Simulation summary

At the r²SCAN+rVV10 with HSE06 band edges level, a rhombohedral Bi2Te2Se(0001)/rhombohedral Bi2GeTe4(0001) junction shows a valence band offset ΔEv (positive if lower in Bi2GeTe4) of -0.243 eV and a conduction band offset ΔEc (positive if lower in Bi2GeTe4) of -0.290 eV.